crystal	symmetry	theory	phonon energy below which half of the resistivity at 77 K lies [meV]
Ga3 Zr2	Fdd2, #43	DFT (r2SCAN)	15
Ir1 Si1 Zr1	Pnma, #62	PBEsol + spin-orbit coupling	14
rhombohedral trinickel diselenide	-	DFT (r2SCAN)	17
Ta4AlC3	P63/mmc	DFT (r2SCAN)	16
Ge1 Ti1	Pnma, #62	DFT (r2SCAN)	17
Ca1 Li1 Pb1	P-6m2, #187	PBEsol + spin-orbit coupling	7.4
Ir4 P1 Si1	P4/mmm, #123	DFT (r2SCAN)	14
NaCl-type tin arsenide	-	DFT (r2SCAN)	14
LaIn3	Pm-3m	DFT (r2SCAN)	8.8
Al1 Cu3	Pmmn, #59	DFT (r2SCAN)	16
Pt1 Si1 Sr1	P213, #198	PBEsol + spin-orbit coupling	9.0
S5 Sc6 Si1	C2/m, #12	DFT (r2SCAN)	20
Cu6 Ga1 Zn1	P-6m2, #187	DFT (r2SCAN)	15
B6 Mg1 Nb2	P6/mmm, #191	DFT (r2SCAN)	24
B19 WIr	-	PBEsol + spin-orbit coupling	17
Os	P63/mmc	DFT (r2SCAN)	19
Au1 In3 Sr1	I4mm, #107	DFT (r2SCAN)	6.9
PtGe2 (platinum digermanide)	Pnnm, #58	DFT (r2SCAN)	9.8
Au2InGa2	P63/mmc	PBEsol + spin-orbit coupling	7.5